Calculated properties

At the r2SCAN level, Ir3PtGa4 [P4/mmm] shows a volume of 14.1 Å³ per atom.